Computed values

When PtCo2 (space group I4/mmm) is calculated with r2SCAN, the electric field gradient Vzz at Co is 1.91 ×10²¹ V/m², the quadrupole asymmetry parameter for cobalt is 0.00, the abs(CQ) for Co is 19.4 MHz and the highest NQR transition frequency for Co is 4.16 MHz. When ScAuS2 (space group R3m) is calculated with r2SCAN, the electric field gradient Vzz at Sc is -0.107 ×10²¹ V/m², the quadrupole asymmetry parameter for scandium is 0.00, the abs(CQ) for Sc is 0.568 MHz and the highest NQR transition frequency for Sc is 0.122 MHz.